Computed values

compound  symmetry  system  functional  result
TaO(AsO₄)  P4/n, tetragonal  -  DFT (r2SCAN)  electron–LO-phonon coupling constant αe 2.17; polaronic binding energy of a conduction electron 176 meV; polaron-renormalized electron effective mass 1.2 m0; Fröhlich coupling constant α for holes 5.63; average longitudinal optical (LO) phonon energy 79 meV
BaInGeF  P4/nmm, tetragonal  hole carriers  HSE06 + spin-orbit coupling  absolute Seebeck coefficient S(T = 300 K) at doping level N = 1e+21 cm⁻³ 23 μV/K